First-principles data

Crystal, Symmetry, Method, Result
AlNiRuNb, I-4m2, HSE03+SOC, mean atomic volume 14 Å³/atom
CaP, P-62m, r²SCAN, average electron effective mass 0.34 m_e
Ba2Li3Se2Te2, I4/mmm, HSE06, electronic DOS in a window of about ±0.2 eV centered on the Fermi energy 0.134 states/eV per atom
Cd4MgLi3, P-4m2, PET-OMAD-S (machine-learned potential), c44 44.94 GPa; isotropic Poisson ratio (VRH) 0.299; longitudinal wave velocity of the polycrystalline aggregate 3.620 km s⁻¹; S-wave velocity of the polycrystalline material 1.938 km s⁻¹; elastic-constant Debye temperature T_D 244.1 K